Tl3Bi3Te5Se (Cm) / PET-OMAD-S (machine-learned potential) / volume of the unit cell (24 atoms) 797.5 Å³
HfZrCl4 (Pm) / r2SCAN+D3(BJ) / unit cell volume 126.5 Å³ / number of formula units Z 1
NiB36N36 (P3m1) / r2SCAN+rVV10 / cell volume 656.3 Å³ / number of formula units Z 1
Cd4SeTe3 (Amm2) / r2SCAN0 / conventional cell volume (16 atoms) 529.4 Å³ / volume per atom 33.09 Å³
WMoP3N (Cm) / BLYP / unit-cell volume (Z = 2) 172.0 Å³
wurtzite zinc monoxide (P63mc) / DFT-HSE06 / unit-cell volume 47.77 Å³ / number of atoms in the cell 4
PuCo2 (Fd-3m) / PET-OMat-S (machine-learned potential) / cell volume V (24 atoms) 326.4 Å³
CoNi2Si6 (I4/mmm) / PET-OMat-S (machine-learned potential) / cell volume V 234.8 Å³ / number of formula units Z 2